DFT results

Calculations on monoclinic Cu2HgSnTe2Se2 [#5] with HSE06 with spin–orbit coupling yield an electron effective mass along the lightest direction of 0.055 mₑ, a maximum electron effective mass m*e,max over all directions of 0.069 mₑ, an electron DOS effective mass of 0.049 mₑ, an effective density of states in the conduction band at 300 K of 2.8e+17 per cm³, a valence-band hole effective mass of 0.57 mₑ and a smallest principal hole effective mass of 0.44 mₑ. Calculations on tetragonal Sr4Ti3IrO12 [#83] with r2SCAN yield an E_form of -3.1 eV/atom. With r2SCAN, we obtain for orthorhombic BaCuV2O7 [#62] a cv at 298 K of 0.497 J/(g K). With r2SCAN, we obtain for monoclinic Gd5Ru2O12 [#12] (absolute temperature 600 K) a lattice thermal conductivity κL in the a direction of 4.4 W/(m·K), a κph ∥ b of 5.8 W/(m·K) and a lattice part of the thermal conductivity along c of 3.9 W/(m·K). Calculations on TlBO2 [P41] with r2SCAN yield a Bader partial charge averaged over Tl sites of 0.74 e, a Bader partial charge averaged over B sites of 2.42 e and a Bader partial charge averaged over O sites of -1.58 e. Calculations on Li on Ge's site in α-GeSe [Pnma] with r2SCAN+rVV10 with HSE06 band edges yield a (-1/0) defect level above the top of the valence band of 0.04 eV and a (-1/0) defect level below the bottom of the conduction band of 1.31 eV. With r2SCAN+rVV10, we obtain for triclinic Rb3H2I3 [#2] an energy above the convex hull of 42 meV per atom, an E_coh per atom of 2.68 eV/atom, a density of 3.70 g cm⁻³ and a formation energy with SOC of -1.231 eV/atom. Calculations on hexagonal CsCr3Se3 [#176] with r2SCAN shifted to the HSE06 gap yield a calculated E_onset − Eg of 0.01 eV, a photon energy hν at the 10 per micron onset of direct absorption of 1.82 eV, a direct optical absorption coefficient α at λ = 589 nm of 14 per μm and a maximum theoretical PV efficiency for a 0.5-micrometer-thick absorber (direct absorption only) of 28.8 %. With r2SCAN+rVV10, we obtain for monoclinic Na3Ce2VSe6 [#12] a Ce 5d orbital occupancy per atom of 2.0, a Ce 4f orbital occupancy per atom of 1.2, an occupied Ce 4f band center relative to the Fermi level of -0.57 eV, a V 3d orbital occupancy per atom of 3.7, an occupied V 3d band center relative to the Fermi level of -0.91 eV and a Se 4p orbital occupancy per atom of 4.8. With r2SCAN, we obtain for tetragonal MgTiPt2Sb2 [#122] a Vzz at the Mg nucleus of 0.091 ×10²¹ V/m², a magnesium electric field gradient (EFG) asymmetry parameter of 0.00, an absolute value of eQV_zz/h at the magnesium nucleus of 0.439 MHz, a position of the highest-frequency peak in the magnesium NQR spectrum of 0.132 MHz, a Vzz at the Ti nucleus of -0.40 ×10²¹ V/m² and a titanium electric field gradient (EFG) asymmetry parameter of 0.00. With r2SCAN+rVV10 with HSE06 band edges, we obtain for Fm-3m VN(100) on R-3m CuGaO2(01-12) (remark: this method failed a lab check: a barrier's change between two metals on one substrate) an electron injection barrier of 0.863 eV and a hole injection barrier of 1.58 eV. Calculations on NaFeGaH6 [P312] with r2SCAN yield an ab-plane hole mass of 20 mₑ and an effective hole mass along the crystallographic c axis of 49 mₑ. Calculations on tetragonal Y2Pt3CuGe4 [#115] with r2SCAN yield a shear modulus μ of 33.8 GPa, an elastic modulus of 93.7 GPa, a lateral contraction ratio ν of 0.39, a density of 10.2 g cm⁻³, a bulk modulus (K) of 136 GPa and an A^U of 0.71. Calculations on tetragonal LaSbO4 [#88] with HSE06 yield a calculated smallest direct gap of 4.595 eV. Calculations on monoclinic KLiMgBr4 [#11] with r2SCAN+rVV10 yield an energy above the convex hull of 78 meV per atom, an E_coh per atom of 3.20 eV/atom and a density of 3.14 g cm⁻³. With r2SCAN with spin–orbit coupling, we obtain for electrons in Zn3O(SO4)2 [P21/m] a thermopower at 900 K for a doping level of 1e+18 cm⁻³ of -536 μV/K, a thermopower at 900 K for a doping level of 1e+19 cm⁻³ of -340 μV/K and a thermopower at 900 K for a doping level of 1e+20 cm⁻³ of -157 μV/K. Calculations on Sc4BCl6 [Pbam] (at 600 K) with r2SCAN yield a median mean free path (MFP) of heat-conducting phonons of 11 nm, a median group speed of heat-conducting phonon modes of 2.5 km/s and a median phonon scattering time for heat-carrying modes of 3.9 ps. Calculations on BiTeS [C2/m] with r2SCAN+rVV10 yield an interband threshold energy Eib of 0.57 eV, an opaque-surface solar absorptance α_sol of 56 %, a daylight transmittance of a 10 nm film of 33 %, a width of the photon-energy range with hyperbolic dispersion of 0.00 eV and a mean imaginary part of the interband dielectric function from 800 to 2500 nm of 13. With r2SCAN, we obtain for alpha-Cu2P2O7 a cv at 298 K of 0.600 J/(g K). Calculations on BiGaO3 [P63/mmc] with r2SCAN yield an incompressibility of 163 GPa. Calculations on tetragonal HfPtPd2 [#139] with LAK yield an E_form of -0.8 eV/atom. Calculations on cubic LaYRuCu [#216] with r2SCAN yield an E_form of -0.2 eV/atom. Calculations on the (001) surface of orthorhombic Al3O3N [#62] (a half layer of Al2O4 termination above Al, from the bulk band edges) with r2SCAN yield a CBM depth below vacuum of 3.2 eV. Calculations on monoclinic TiTa2Nb2 [#12] with r2SCAN yield a shear modulus μ of 40.0 GPa, an elastic modulus of 111 GPa, a lateral contraction ratio ν of 0.39, a density of 11.1 g cm⁻³, a bulk modulus (K) of 170 GPa and an A^U of 0.16.